DFT results

Q: What does the RPA on the spins' coupling (on r²SCAN+U's orbitals) give for FeInF6 in R-3, #148 (remark: too small to rank the orders)?
A: The E_AFM − E_FM (RPA) is -2 meV per magnetic atom.